DFT results

Formula & Symmetry & Method & Result \\
\hline
cubic PdSi$_2$ & Fm-3m & GAM & unit-cell volume (Z = 4) 185.8 Å³ \\
orthorhombic silver aluminum sulfide & Aem2 & DFT-PBEsol & conventional cell volume (32 atoms) 666.9 Å³; volume per atom 20.84 Å³ \\
WO3 & Pm-3m & DFT-PBE & unit cell volume (4 atoms) 56.36 Å³ \\
monoclinic Al$_7$CdIr$_2$Sr$_2$ & P2/m & DFT-PBEsol & volume of the conventional unit cell 240.7 Å³; number of formula units Z 1 \\